Within EAM (force field), Pd3Ag2 in P4/mmm (+2% biaxial strain in the (001) plane) is found to have a total energy per atom referenced to zero strain of 4.030 meV/atom and a half-trace of the in-plane stress tensor (compression negative) of 1.933 GPa.

Within PET-OMAD-S+D3(BJ) (machine-learned potential), monoclinic Ga7AlAs2Sb6 in Pm, monoclinic (+1.6% biaxial strain in the (001) plane) is found to have a total energy per atom referenced to zero strain of 3.133 meV/atom and a half-trace of the in-plane stress tensor (compression negative) of 1.177 GPa.

SnGeSeTe in R3m (+3% biaxial strain in the (0001) plane) was studied in PET-OMAD-S (machine-learned potential), where its total energy per atom referenced to zero strain equals 9.980 meV/atom and its half-trace of the in-plane stress tensor (compression negative) equals 1.854 GPa.

Within EAM (force field), L12 TaCo3 in Pm-3m, cubic (+2.4% biaxial strain in the (111) plane) is found to have a total energy per atom referenced to zero strain of 16.80 meV/atom and a half-trace of the in-plane stress tensor (compression negative) of 8.688 GPa.

CsMg4PAs2 in P4/mmm (+2% biaxial strain in the (100) plane) was studied in r2SCAN+SOC, where its total energy per atom referenced to zero strain equals 4.620 meV/atom and its half-trace of the in-plane stress tensor (compression negative) equals 1.353 GPa.

Within r2SCAN, tetragonal scheelite bismuth vanadium tetraoxide in I41/a, tetragonal (+2% uniaxial strain along [001], other dimensions held) is found to have a total energy per atom referenced to zero strain of 2.789 meV/atom and an axial stress under uniaxial loading (tensile positive) of 3.415 GPa.

stannite Cu2ZnGeTe4 (-4.5% uniaxial strain along [110], other dimensions held) was studied in MACE-MPA-0 (machine-learned potential), where its total energy per atom referenced to zero strain equals 13.55 meV/atom and its axial stress under uniaxial loading (tensile positive) equals -3.469 GPa.

orthorhombic stannous sulfide (SnS) in Pnma, orthorhombic (+2.4% uniaxial strain along [001]) was studied in PBEsol, where its total energy per atom referenced to zero strain equals 0.842 meV/atom and its axial stress under uniaxial loading (tensile positive) equals 0.550 GPa.

cubic Pt7Al in Fm-3m, cubic (+1% uniaxial strain along [111]) was studied in EAM (force field), where its total energy per atom referenced to zero strain equals 0.927 meV/atom and its axial stress under uniaxial loading (tensile positive) equals 1.934 GPa.

half-Heusler ScAuSn in F-43m (-2% uniaxial strain along [001]) was studied in r2SCAN, where its total energy per atom referenced to zero strain equals 2.966 meV/atom and its axial stress under uniaxial loading (tensile positive) equals -2.106 GPa.

Within r2SCAN+rVV10, scheelite-type barium tungsten oxide (+3.6% shear strain between [110] and [001]) is found to have a total energy per atom referenced to zero strain of 1.985 meV/atom and a τ of 1.065 GPa.

Within HSE06, monoclinic Sr6S5Se in C2/m, monoclinic (+2.25% biaxial strain in the (001) plane, other dimensions held) (remark: doubtful: two programs disagree under PBEsol) is found to have a total energy per atom referenced to zero strain of 9.945 meV/atom.

Within rigid-ion Morse (force field), cubic Sr6ZrO8 in Fm-3m, cubic (+4.5% uniaxial strain along [111], other dimensions held) is found to have a total energy per atom referenced to zero strain of 12.39 meV/atom and an axial stress under uniaxial loading (tensile positive) of 4.850 GPa.

Within r2SCAN, trigonal InAl3Sb2P2 in P3m1, trigonal (+1.5% uniaxial strain along [1-100], other dimensions held) is found to have a total energy per atom referenced to zero strain of 2.070 meV/atom and an axial stress under uniaxial loading (tensile positive) of 1.675 GPa.

Within SevenNet-0 (machine-learned potential), Rh3Ni3Ru2Al8 in P4/mmm (+1% biaxial strain in the (001) plane, other dimensions held) is found to have a total energy per atom referenced to zero strain of 2.763 meV/atom and a half-trace of the in-plane stress tensor (compression negative) of 3.289 GPa.

rhombohedral CB4Cl6O in R3m, rhombohedral (+1.5% shear strain between [0001] and [11-20]) was studied in r2SCAN+D3(BJ), where its total energy per atom referenced to zero strain equals 0.058 meV/atom and its τ equals 0.056 GPa.